According to HSE06, a pair made of an interstitial hydrogen atom and an interstitial hydrogen atom in cubic diamond (C) has an association energy (positive if bound) for Fermi energy at the valence band edge of -0.48 eV, an association energy (positive if bound) for Fermi energy at mid-gap of 2.59 eV, an association energy (positive if bound) for Fermi energy at the conduction band edge of -0.16 eV and an association energy (positive if bound) for neutral defects of 2.59 eV.
At the PBE0 level, a pair made of a lithium-for-zinc substitution and a lithium-for-zinc substitution in monoclinic indium gallium zinc oxide InGaZnO4 (space group No. 10) (ordered alloy) (remark: the host may rearrange around Li_Zn–Li_Zn(0)) shows an association energy (positive if bound) for Li_{Zn}^0 + Li_{Zn}^0 ⇌ (Li_{Zn}-Li_{Zn})^0 of 0.31 eV.
According to r2SCAN, a pair made of a nitrogen-for-oxygen substitution and an interstitial hydrogen atom in monoclinic HfO2 (remark: the host may rearrange around N_O–H_i(+5); N_O–H_i(+5) may not be converged) has an association energy (positive if bound) for N_{O}^4+ + H_{i}^+ ⇌ (N_{O}-H_{i})^5+ of -0.55 eV.
At the HSE06 level, a pair made of a gallium-for-silicon substitution and a hafnium-for-silicon substitution in alpha-quartz SiO2 (space group No. 154) (remark: Ga_Si–Hf_Si(0) has rearranged away from the named sites) shows an association energy (positive if bound) for neutral defects of 0.35 eV.
According to HSE06, a pair made of a fluorine-for-oxygen substitution and a germanium-for-aluminum substitution in sapphire (Al2O3) (remark: some electrons of F_O–Ge_Al(-4) may be the host's own; some electrons of Ge_Al(-3) may be the host's own) has an association energy (positive if bound) for F_{O}^- + Ge_{Al}^3- ⇌ (F_{O}-Ge_{Al})^4- of 2.51 eV.
At the HSE06 level, N on S's site next to Se on S's site in 2H-MoS2 (space group P63/mmc) shows an association energy (positive if bound) for N_{S}^0 + Se_{S}^0 ⇌ (N_{S}-Se_{S})^0 of 0.03 eV.
At the r2SCAN level, C on O's site next to Zr on Ga's site in β-Ga2O3 (space group C2/m) (remark: C_O–Zr_Ga(+4) has rearranged away from the named sites; C_O–Zr_Ga(+4) may not be converged) shows an association energy (positive if bound) for C_{O}^3+ + Zr_{Ga}^+ ⇌ (C_{O}-Zr_{Ga})^4+ of -1.02 eV.
According to HSE06, a pair made of gold at a substitutional site and an interstitial carbon atom in Si (remark: Au_Si–C_i(-1) can rearrange into a lower defect; Au_Si–C_i can rearrange into a lower defect) has an association energy (positive if bound) for Fermi energy at mid-gap of 1.48 eV.
According to HSE06, a pair made of a boron-for-gallium substitution and a lithium-for-gallium substitution in gallium nitride GaN (remark: the host may rearrange around B_Ga–Li_Ga(+2)) has an association energy (positive if bound) for Fermi energy at the valence band edge of 0.96 eV.
At the r2SCAN level, Bi on Ge's site next to Si on Ge's site in diamond-cubic Ge (space group Fd-3m) shows an association energy (positive if bound) for Bi_{Ge}^+ + Si_{Ge}^0 ⇌ (Bi_{Ge}-Si_{Ge})^+ of -0.03 eV.
According to HSE06, Zn on Al's site next to a vacancy of N in wurtzite AlN (space group P63mc) has an association energy (positive if bound) for Fermi energy at the valence band edge of 1.57 eV, an association energy (positive if bound) for Fermi energy at mid-gap of 1.50 eV, an association energy (positive if bound) for Fermi energy at the conduction band edge of -0.03 eV and an association energy (positive if bound) for neutral defects of 4.84 eV.
According to HSE06, a pair made of an arsenic-for-silicon substitution and an interstitial hydrogen atom in zincblende SiGe (ordered alloy) (remark: As_Si–H_i(0) can rearrange into a lower defect; As_Si–H_i can rearrange into a lower defect) has an association energy (positive if bound) for Fermi energy at mid-gap of 0.49 eV, an association energy (positive if bound) for Fermi energy at the conduction band edge of 0.49 eV and an association energy (positive if bound) for neutral defects of 1.40 eV.
At the HSE06 level, a pair made of a magnesium-for-scandium substitution and a zirconium-for-scandium substitution in cubic Sc2O3 (remark: the host may rearrange around Mg_Sc(+1)) shows an association energy (positive if bound) for Fermi level at the host's own trapped hole's level of -0.22 eV.
According to PBE0, a pair made of a carbon-for-oxygen substitution and a magnesium-for-indium substitution in bixbyite In2O3 (space group No. 206) (remark: C_O–Mg_In(+5) may not be converged; C_O(+6) may not be converged) has an association energy (positive if bound) for C_{O}^6+ + Mg_{In}^- ⇌ (C_{O}-Mg_{In})^5+ of 3.42 eV.
According to PBE0, Si on Hf's site next to Si on Hf's site in HfZrO4 (space group Pc) (an ordered alloy) (remark: the host may rearrange around Si_Hf–Si_Hf(+2)) has an association energy (positive if bound) for Si_{Hf}^+ + Si_{Hf}^+ ⇌ (Si_{Hf}-Si_{Hf})^2+ of 0.78 eV.
According to HSE06, Ge on La's site next to Ge on La's site in hexagonal La2O3 (space group P-3m1) (remark: the host may rearrange around Ge_La–Ge_La(+3)) has an association energy (positive if bound) for Ge_{La}^+ + Ge_{La}^+ + h⁺ ⇌ (Ge_{La}-Ge_{La})^3+ of 0.24 eV.